DFT results

Crystal & Space group & Theory & Width of hyperbolic range [eV] & Mean interband ε2 from 800 to 2500 nm \\
\hline
Mg4Ag5Zn & P4/mmm & r²SCAN & 0.00 & 12 \\
LaIrAl & Pnma & r²SCAN & 0.00 & 37 \\
BiPdPtO$_{6}$ & P-31c & r²SCAN & 0.01 & 6.8 \\
VWFe$_{2}$ & P4/mmm & r²SCAN & 0.00 & 48 \\
Pd3CuAu4 & C2/m & r²SCAN & 0.00 & 23 \\
Sr$_{2}$Zn$_{4}$In$_{3}$Al & P-4m2 & r²SCAN & 0.00 & 21 \\
BaMg11Zn & C2/m & r²SCAN & 0.00 & 65 \\
La4Ga3 & R-3m & r²SCAN & 0.00 & 40 \\